Task: estimate the rVV10 result for C2N4O4S3 (C2/c).
Answer: unit cell volume (52 atoms) 771.9 Å³

Q: What does DFT (r2SCAN) give for SrAu2Sn2 (I4/mmm)?
A: The cell volume V is 256.3 Å³, the number of formula units Z is 2 and the volume per atom is 25.63 Å³.

Task: estimate the RPBE result for klockmannite CuSe (P63/mmc).
Answer: volume of the conventional unit cell (Z = 6) 256.4 Å³

Q: What does HISS give for CuAgSn8 (C222)?
A: The unit-cell volume is 490.6 Å³ and the number of formula units Z is 2.

Q: What does DFT-PBE give for MnCoS2 (R-3m)?
A: The cell volume V (hexagonal axes) is 176.1 Å³ and the number of formula units Z is 3.

Task: estimate the DFT-PBEsol result for Zn3Cu (Pmmm).
Answer: unit cell volume (Z = 1) 52.23 Å³

Task: estimate the HSE06+D3 result for N16PoS15F48 (Cm).
Answer: unit cell volume (160 atoms) 2571 Å³

Task: estimate the hybrid DFT (HSE06) result for Pb4SnSe2Te3 (I4mm).
Answer: unit cell volume (Z = 2) 646.7 Å³ and volume per atom 32.34 Å³

Q: What does PET-MAD-S 1.6+D3(BJ) (machine-learned potential) give for InGa7Sb8 (P3m1)?
A: The cell volume V is 466.4 Å³ and the number of formula units Z is 1.

Task: estimate the DFT-PBEsol result for MnFePtNi (P4mm).
Answer: unit-cell volume 50.35 Å³, number of atoms in the cell 4 and volume per atom 12.59 Å³

Task: estimate the PBEsol+D3 result for LaHCl2 (R3m).
Answer: unit cell volume (hexagonal axes) 253.6 Å³ and number of formula units Z 3

Q: What does revTPSS give for antiperovskite Ca3AuN?
A: The unit cell volume is 112.2 Å³ and the number of atoms in the cell is 5.

Q: What does DFT (LDA) give for full-Heusler Rh2MnSn?
A: The unit cell volume (Z = 4) is 230.6 Å³.

Q: What does DFT (r2SCAN) give for Ag3Zn6GaB2O12 (I222)?
A: The unit cell volume is 534.7 Å³ and the number of atoms in the cell is 48.

Q: What does PET-OMAD-S (machine-learned potential) give for Li2Nb3S6Te (Amm2)?
A: The cell volume (Z = 2) is 460.7 Å³.

Task: estimate the PET-OMat-S (machine-learned potential) result for Pb2CdS2Se (P3m1).
Answer: conventional cell volume (6 atoms) 155.1 Å³

Task: estimate the DFT-PBEsol result for ordered HgTe0.75Se0.25 (P-43m).
Answer: cell volume 265.4 Å³ and number of atoms in the cell 8

Q: What does DFT (r2SCAN) give for Ca2CuRh3O8 (Cm)?
A: The unit-cell volume is 354.2 Å³ and the number of atoms in the cell is 28.

Q: What does DFT-PBEsol give for Ca6SSe3Te2 (C2/m)?
A: The unit cell volume (Z = 2) is 641.3 Å³ and the volume per atom is 26.72 Å³.

Task: estimate the DFT (LDA) result for rock salt SrO (Fm-3m).
Answer: cell volume (Z = 4) 129.9 Å³

Q: What does DFT-PBE give for Ta3VO10 (Pm)?
A: The unit cell volume (Z = 1) is 192.2 Å³.

Task: estimate the DFT (r2SCAN) result for Mn2IrGa (P4/mmm).
Answer: unit-cell volume (4 atoms) 56.00 Å³

Q: What does hybrid DFT (HSE06) give for LiAg2Al (Fm-3m)?
A: The unit cell volume is 252.9 Å³, the number of formula units Z is 4 and the volume per atom is 15.80 Å³.

Q: What does PET-MAD-S 1.6 (machine-learned potential) give for Ga2PSb (Pmc21)?
A: The cell volume is 194.0 Å³ and the number of formula units Z is 2.